Calculated properties

formula  symmetry  method  energy liberated by reaction with solid Al [eV per Al atom]  first-step aluminum uptake by weight of starting material [%]
La3ThAs4  #65  DFT-r2SCAN  0.00  0.0